Calculated properties

Calculations on monoclinic NiWO4 (300 K) with r2SCAN+U yield a median free path (heat carriers) of 38 nm, a median speed (heat carriers) of 2.8 km/s and a median lifetime (heat carriers) of 12 ps.
Calculations on calcium magnesium molybdenum oxide (CaMgMo2O8) (No. 119) with DFT (r2SCAN) yield an energy above hull of 102 meV/atom, a cohesive energy of 5.67 eV/atom and a density of 3.88 g/cm³.
Calculations on barium zinc tungsten oxide (Ba2ZnWO6) (No. 225) with r2SCAN+U yield a formation energy of -2.7 eV/atom.
Calculations on amorphous B0.52Si0.35Ca0.13O1.61 with r2SCAN+rVV10 (remark: a learned potential made the glass) yield a density of 2.196 g/cm³, a Young's modulus of 44.784 GPa, a mean coordination of the cations of 3.844, a mean bond length of 1.691 Å and a formation energy of -2.797 eV/atom.
With DFT (r2SCAN), we obtain for Nd2Zn5Pb (Cmcm) (remark: metallic, and in good metals electrons carry most of the heat) a bulk over shear modulus of 1.55, a longitudinal sound speed of 4.11 km/s, a transverse sound speed of 2.42 km/s, a mean sound speed of 2.68 km/s, a Debye temperature of 290 K and a minimum lattice thermal conductivity of 0.66 W/(m K).
With DFT (r2SCAN), we obtain for silver manganese sulfide (Ag2Mn3S6) (No. 12) (300 K) (remark: metallic, and in good metals electrons carry most of the heat; the lattice part leaves out scattering by electrons, so may be too high) a lattice thermal conductivity of 1.1 W/(m K), an isotopically pure lattice thermal conductivity of 1.1 W/(m K), a lattice thermal conductivity in 100 nm grains of 1.0 W/(m K), a lattice thermal diffusivity of 0.53 mm²/s, an isochoric heat capacity of 2.04 MJ/(m³ K) and a heat capacity weighted anharmonic linewidth percent of frequency of 6.7.
With DFT (r2SCAN), we obtain for Pt3AuB (C2/m) a mean Bader basin volume (Pt) of 16.5 Å³, a mean Bader basin volume (Au) of 17.6 Å³ and a mean Bader basin volume (B) of 5.7 Å³.
Calculations on Sn vacancy in Be2SnSiAs4 (I-4) (in the growth that favours it most) with r2SCAN with HSE06 band edges (remark: further charges may be stable) yield a formation energy with Fermi level at valence band top (charge +2) of 2.03 eV, a formation energy with Fermi level at valence band top (charge +1) of 2.01 eV, a formation energy with Fermi level at valence band top (charge 0) of 2.49 eV, a formation energy with Fermi level at valence band top (charge -1) of 3.73 eV, a formation energy with Fermi level at valence band top (charge -2) of 4.67 eV and a formation energy with Fermi level at valence band top (charge -3) of 5.95 eV.
With r2SCAN+rVV10, we obtain for a monoclinic TaSb2 (001)/tetragonal AgAlSe2 (101) stack a shortest distance across of 2.60 Å and an interface dipole of -1.05 eV.
Calculations on indium gallium aluminum antimonide (In2GaAlSb4) (No. 38) with PBEsol+D3(BJ) (remark: doubtful: it includes the strain energy of another functional's geometry) yield a formation energy of 0.0 eV/atom.
With r2SCAN+U, we obtain for gallium rhodium vanadium oxide (GaRh2V3O12) (No. 2) a density of 4.42 g/cm³ and an energy above competing phases of 34 meV/atom.
Calculations on thorium lead germanide (Th5Pb3Ge) (No. 193) with DFT (r2SCAN) yield a shear modulus of 46 GPa and a Young's modulus of 115 GPa.
Calculations on conduction electrons in NaAlSi3O8 (No. 2) with r2SCAN with spin–orbit coupling yield a Seebeck coefficient at 300 K (doping 1e+18 per cm³) of -402 μV/K, a Seebeck coefficient at 300 K (doping 1e+19 per cm³) of -212 μV/K and a Seebeck coefficient at 300 K (doping 1e+20 per cm³) of -68 μV/K.
With r2SCAN+rVV10, we obtain for GaPSe2S2 (No. 5) an elastic constant (C44) of 30.2 GPa, an elastic constant (C55) of 22.9 GPa, an elastic constant (C66) of 32.4 GPa, an elastic constant (C15) of -4.4 GPa, an elastic constant (C25) of -1.5 GPa and an elastic constant (C35) of -2.1 GPa.
With r2SCAN+U, we obtain for chromium iridium vanadium oxide (CrIr2V3O12) (No. 35) a density of 7.11 g/cm³, an energy above competing phases of 42 meV/atom and a states at Fermi level of 0.15 per eV per atom.
Calculations on the Ce-Y-Ru compound CeY3Ru3 (No. 160) with DFT (r2SCAN) yield an electrons per atom (filled shells, Ce 5d) of 2.7, a band centre from the Fermi level (filled shells, Ce 5d) of -2.50 eV, an electrons per atom (filled shells, Ce 4f) of 1.1, a band centre from the Fermi level (filled shells, Ce 4f) of -1.50 eV, an electrons per atom (filled shells, Y 4d) of 1.9 and a band centre from the Fermi level (filled shells, Y 4d) of -2.02 eV.